First-principles data

At the G0W0 from r²SCAN, plus r²SCAN's shift by spin-orbit coupling level, Ba3MgTa2O9 (P-3m1) (on the r2SCAN structure) shows a calculated minimum vertical gap between the valence and conduction bands of 5.54 eV.
At the r²SCAN+rVV10 level, a randomly substituted solid solution of CdZnS (Cd content 10.4%) (#186) shows a ΔH$_{mix}$ of 6.7 meV atom⁻¹, a mixing enthalpy interaction parameter of 0.144 eV per shared site, a density ρ of 4.27 g/cm^3 and an excess volume relative to Vegard's law of -0.1 %.
At the r2SCAN meta-GGA level, TiNb2Pd8 (C2/m) shows an interband contribution to ε$_2$ at 3 eV of 25 and an interband contribution to ε$_2$ at 5 eV of 8.0.
According to r2SCAN meta-GGA, Cr$_5$KS$_8$ (#12) has a bulk modulus B$_0$ of 61 GPa.
According to r2SCAN meta-GGA, MnYS$_3$ (#62) has a net magnetic moment μ of 0.00 μB per atom.
At the r2SCAN meta-GGA level, Ni$_3$TiY$_2$ (#166) shows a r.m.s. velocity on the Fermi surface of 3.31 10⁵ m/s, an a-axis plasma energy ħω_p of 3.79 eV, an unscreened plasma frequency along b of 3.79 eV and a c-axis plasma frequency of 3.68 eV.
At the r2SCAN meta-GGA level, Cu$_2$Y$_3$Ge$_4$ (#12) shows a single-crystal elastic constant C44 of 65.5 GPa, a single-crystal elastic constant C55 of 57.9 GPa, a single-crystal elastic constant C66 of 62.7 GPa, a single-crystal elastic constant C15 of -17.3 GPa, a single-crystal elastic constant C25 of -6.6 GPa and a single-crystal elastic constant C35 of -22.0 GPa.
According to r²SCAN with spin–orbit coupling, electrons in ZnInGaTe2Se2 (C2) has a Seebeck coefficient at 300 K and a carrier concentration of 1e+18 cm⁻³ of -341 μV/K, a Seebeck coefficient at 300 K and a carrier concentration of 1e+19 cm⁻³ of -164 μV/K and a Seebeck coefficient at 300 K and a carrier concentration of 1e+20 cm⁻³ of -49 μV/K.
According to r²SCAN+rVV10 with HSE06 band edges, cubic BaF$_2$(110) covered by cubic GaN(110) has a valence band discontinuity ΔE$_v$ (positive if higher in GaN) of 5.02 eV and a conduction band discontinuity ΔE$_c$ (positive if higher in GaN) of -0.811 eV.
According to r2SCAN meta-GGA, Au$_3$YCa$_2$ (#65) (remark: metallic, and in good metals electrons carry most of the heat) has a bulk-to-shear modulus ratio of 2.49, a longitudinal wave speed c$_L$ of 3.34 km/s, a transverse acoustic velocity of 1.71 km/s, a mean sound velocity v$_m$ of 1.91 km/s, a Θ$_D$ of 200 K and an amorphous limit of the lattice thermal conductivity of 0.46 W/m·K.
According to r2SCAN meta-GGA, Ba$_4$O$_3$ (#166) has an interlayer slip barrier per unit area of 0.37 meV Å⁻² and an interlayer slip barrier (harder-to-shear interface if there are two) of 0.37 meV Å⁻².
At the HSE06 hybrid DFT level, SnZn$_3$S$_2$F$_6$ (#164) shows a calculated minimum vertical gap between the valence and conduction bands of 4.70 eV, a calculated E$_g$^SOC of 4.54 eV and a calculated smallest same-k valence-to-conduction gap with SOC of 4.70 eV.
According to r²SCAN+U, Cu$_3$AgK$_4$F$_{12}$ (#139) has a K 3p orbital occupancy per atom of 6.0, a mean energy of the filled potassium 3p states measured from the valence band edge of -11.51 eV, an Ag 4d orbital occupancy per atom of 9.4, a mean energy of the filled silver 4d states measured from the valence band edge of -2.45 eV, a Cu 3d orbital occupancy per atom of 9.1 and a mean energy of the filled copper 3d states measured from the valence band edge of -3.47 eV.
According to r2SCAN meta-GGA, Ga$_2$Au$_8$Cr (#12) has a first-neighbor distance r(Au–Ga) of 2.66 Å, a closest Au–Au contact distance of 2.84 Å and a first-neighbor distance r(Cr–Au) of 2.84 Å.
According to r2SCAN meta-GGA, CoIr$_4$Ru$_3$ (#38) (ε_[100] = +1.5%, uniaxial) has a V/N of 13.6 Å³ per atom.
According to HSE06 hybrid DFT, the Se 3d5/2 core level of beta-InSe (P63/mmc) has a binding energy relative to the valence band maximum of 53.06 eV.